{"compound": "CdZnBe3S5", "space_group": "P21", "method": "r2SCAN+rVV10", "unit-cell volume [Å³]": 340.6, "number of atoms in the cell": 20, "volume per atom [Å³]": 17.03}
{"compound": "omega-Ti", "method": "EAM (force field)", "unit cell volume (3 atoms) [Å³]": 54.32, "volume per atom [Å³]": 18.11}